## Mg3TeSe2 (Cc), V_Mg, Wyckoff site 4a, (x, y, z) = (0.03, 0.41, 0.02), atomic chemical potentials minimizing the defect formation energy
r²SCAN+rVV10 with HSE06 band edges results
E_f(q = -2, E_F = E_VBM): 5.54 eV

## SrGa2Ge2O8 (P2_1/c), Li_Sr, growth conditions giving the lowest defect formation energy
r²SCAN with HSE06 band edges results
E_f(q = +2, E_F = E_VBM): 2.75 eV
E_f(q = 0, E_F = E_VBM): 3.02 eV
E_f(q = -1, E_F = E_VBM): 4.63 eV

## Mg3SeS2 (Immm), Cl on S's site, in the growth that favours it most
r²SCAN with HSE06 band edges results
remark: further charges may be stable
E_f(q = +1, E_F = E_VBM): -2.08 eV
E_f(q = 0, E_F = E_VBM): 1.12 eV

## ZnZrNb2O8 (P2), Nd_Zn, growth conditions giving the lowest defect formation energy
r²SCAN with HSE06 band edges results
remark: further charges may be stable
E_f(q = +1, E_F = E_VBM): -2.91 eV
E_f(q = 0, E_F = E_VBM): 1.25 eV

## xenotime yttrium orthophosphate, Y_i, growth conditions giving the lowest defect formation energy
r²SCAN with HSE06 band edges results
E_f(q = -3, E_F = E_VBM): 25.89 eV

## inverse spinel MgGa2O4 (Imma), Ce on Mg's site, in the growth that favours it most
r²SCAN with HSE06 band edges results
remark: further charges may be stable
E_f(q = +2, E_F = E_VBM): -3.30 eV

## chalcopyrite CuBS2, B_S, growth conditions giving the lowest defect formation energy
r²SCAN with HSE06 band edges results
E_f(q = -1, E_F = E_VBM): 3.93 eV
E_f(q = -2, E_F = E_VBM): 6.43 eV
E_f(q = -3, E_F = E_VBM): 8.90 eV

## wurtzite aluminum nitride, Na_Al, growth conditions giving the lowest defect formation energy
r²SCAN with HSE06 band edges results
remark: further charges may be stable
E_f(q = -1, E_F = E_VBM): 6.72 eV
E_f(q = -2, E_F = E_VBM): 8.99 eV

## InAlN2 (Pna21), Tm on In's site, in equilibrium with the phases into which the crystal would decompose
r²SCAN with HSE06 band edges results
E_f(q = +1, E_F = E_VBM): 0.64 eV
E_f(q = 0, E_F = E_VBM): 0.71 eV

## CaGe4O9 (C2), V_Ca, growth conditions giving the lowest defect formation energy
r²SCAN with HSE06 band edges results
E_f(q = +2, E_F = E_VBM): 3.37 eV
E_f(q = +1, E_F = E_VBM): 4.29 eV
E_f(q = -1, E_F = E_VBM): 6.14 eV
E_f(q = -2, E_F = E_VBM): 8.12 eV

## SrCaP2 (P-62m), Ge_P, at (0, 0, 0.19), Wyckoff 2e, for the growth condition that minimizes the defect's E_f
r²SCAN+rVV10 with HSE06 band edges results
E_f(q = +2, E_F = E_VBM): 1.70 eV
E_f(q = +1, E_F = E_VBM): 1.20 eV
E_f(q = 0, E_F = E_VBM): 1.38 eV
E_f(q = -1, E_F = E_VBM): 1.95 eV

## stillwellite-type LaSiBO5 (P3_1), Ge_B, growth conditions giving the lowest defect formation energy
r²SCAN with HSE06 band edges results
E_f(q = 0, E_F = E_VBM): 2.26 eV
E_f(q = -1, E_F = E_VBM): 5.65 eV

## indium monotelluride (R-3m), N_Te, growth conditions giving the lowest defect formation energy
r²SCAN+rVV10 with HSE06 band edges results
E_f(q = 0, E_F = E_VBM): 2.64 eV
E_f(q = -1, E_F = E_VBM): 2.74 eV

## BaHI3O9 (P2_1/c), K_Ba, in equilibrium with the host's decomposition products
r²SCAN with HSE06 band edges results
E_f(q = 0, E_F = E_VBM): 1.05 eV
E_f(q = -1, E_F = E_VBM): 2.18 eV

## LaY3O6 (C2), Mg_Y, Wyckoff position 4c at (0.24, 0.28, 0.74), growth conditions giving the defect its lowest formation energy
r²SCAN with HSE06 band edges results
E_f(q = +1, E_F = E_VBM): 1.76 eV
E_f(q = 0, E_F = E_VBM): 2.45 eV
E_f(q = -1, E_F = E_VBM): 3.57 eV

## Ca5P8 (C2/m), As_P, 4i site at (0.28, 0, 0.74), under the growth conditions most favorable for the defect
r²SCAN with HSE06 band edges results
E_f(q = +1, E_F = E_VBM): 0.28 eV
E_f(q = 0, E_F = E_VBM): -0.02 eV

## Nb2Pd3Se8 (Pbam), As_Se, 4g (0.03, 0.84, 0), in the defect's most favourable growth limit
r²SCAN with HSE06 band edges results
E_f(q = +1, E_F = E_VBM): 1.52 eV
E_f(q = 0, E_F = E_VBM): 1.20 eV
E_f(q = -1, E_F = E_VBM): 1.63 eV

## InAlAs2 (R3m), V_Al, growth conditions giving the lowest defect formation energy
r²SCAN+rVV10 with HSE06 band edges results
remark: further charges may be stable
E_f(q = +1, E_F = E_VBM): 1.99 eV
E_f(q = 0, E_F = E_VBM): 2.46 eV
E_f(q = -1, E_F = E_VBM): 3.21 eV
E_f(q = -3, E_F = E_VBM): 4.66 eV

## NASICON-type RbSn2(PO4)3, Ba_Rb, Wyckoff site 3a, (x, y, z) = (0, 0, 0), atomic chemical potentials minimizing the defect formation energy
r²SCAN with HSE06 band edges results
E_f(q = +1, E_F = E_VBM): -3.60 eV
E_f(q = -1, E_F = E_VBM): 6.26 eV

## MgSnAsP (I2_12_12_1), P_As, growth conditions giving the lowest defect formation energy
r²SCAN+rVV10 with HSE06 band edges results
E_f(q = +2, E_F = E_VBM): 0.74 eV
E_f(q = 0, E_F = E_VBM): 0.05 eV
E_f(q = -1, E_F = E_VBM): 2.47 eV

## Na2Ge3P3 (C2/m), Se_P, 4i site at (0.25, 0, 0.8), under the growth conditions most favorable for the defect
r²SCAN with HSE06 band edges results
remark: further charges may be stable
E_f(q = +1, E_F = E_VBM): 0.27 eV

## ullmannite-type BiIrS, V_S, growth conditions giving the lowest defect formation energy
r²SCAN with HSE06 band edges results
remark: further charges may be stable
E_f(q = 0, E_F = E_VBM): 2.29 eV
E_f(q = -1, E_F = E_VBM): 3.47 eV

## hafnium triselenide (P2_1/m), O_Se, at (0.74, 0.25, 0.45), Wyckoff 2e, for the growth condition that minimizes the defect's E_f
r²SCAN+rVV10 with HSE06 band edges results
E_f(q = 0, E_F = E_VBM): 1.65 eV
E_f(q = -1, E_F = E_VBM): 2.90 eV
E_f(q = -2, E_F = E_VBM): 4.26 eV

## Ruddlesden–Popper Ba3Zr2O7, N_O, 8g (0, 0.5, 0.1), in the defect's most favourable growth limit
r²SCAN with HSE06 band edges results
E_f(q = +3, E_F = E_VBM): -2.56 eV
E_f(q = +2, E_F = E_VBM): -1.34 eV
E_f(q = 0, E_F = E_VBM): 1.86 eV
E_f(q = -1, E_F = E_VBM): 3.81 eV

## PtN2S2 (C2/m), P on N's site, in equilibrium with the phases into which the crystal would decompose
r²SCAN+rVV10 with HSE06 band edges results
E_f(q = 0, E_F = E_VBM): 3.15 eV

## In4Sn3O12 (P1), Mg_In, Wyckoff site 1a, (x, y, z) = (0.53, 0.29, 0.18), atomic chemical potentials minimizing the defect formation energy
r²SCAN with HSE06 band edges results
E_f(q = +2, E_F = E_VBM): 0.48 eV
E_f(q = 0, E_F = E_VBM): 1.70 eV
E_f(q = -1, E_F = E_VBM): 2.85 eV

## molybdenum(VI) oxide (Pna2_1), Cl_O, Wyckoff site 4a, (x, y, z) = (0.25, 0.27, 0.04), atomic chemical potentials minimizing the defect formation energy
r²SCAN with HSE06 band edges results
remark: further charges may be stable
E_f(q = +1, E_F = E_VBM): -1.02 eV

## In3GaO6 (R-3), V_Ga, Wyckoff site 3a, (x, y, z) = (0, 0, 0), atomic chemical potentials minimizing the defect formation energy
r²SCAN with HSE06 band edges results
E_f(q = +2, E_F = E_VBM): 4.16 eV
E_f(q = +1, E_F = E_VBM): 4.87 eV
E_f(q = 0, E_F = E_VBM): 6.35 eV
E_f(q = -2, E_F = E_VBM): 9.70 eV
E_f(q = -3, E_F = E_VBM): 11.85 eV

## AcBi3S6 (P2_1/m), V_Ac, growth conditions giving the lowest defect formation energy
r²SCAN+rVV10 with HSE06 band edges results
remark: further charges may be stable
E_f(q = +1, E_F = E_VBM): 1.63 eV
E_f(q = -1, E_F = E_VBM): 3.06 eV
E_f(q = -3, E_F = E_VBM): 4.66 eV

## Ba3Bi2(PO4)4 (C2/c), K on Ba's site, site 8f at 0.22 0.06 0.77, in the growth that favours it most
r²SCAN with HSE06 band edges results
remark: further charges may be stable
E_f(q = 0, E_F = E_VBM): 1.35 eV
E_f(q = -1, E_F = E_VBM): 2.88 eV

## delta′-strontium metasilicate (P2_1/c), H_i, growth conditions giving the lowest defect formation energy
r²SCAN with HSE06 band edges results
E_f(q = +1, E_F = E_VBM): -2.34 eV
E_f(q = -1, E_F = E_VBM): 6.36 eV

## Sr2GeO4 (Fddd), As on Ge's site, in the growth that favours it most
r²SCAN with HSE06 band edges results
E_f(q = +1, E_F = E_VBM): -3.06 eV
E_f(q = 0, E_F = E_VBM): 1.33 eV
E_f(q = -1, E_F = E_VBM): 5.29 eV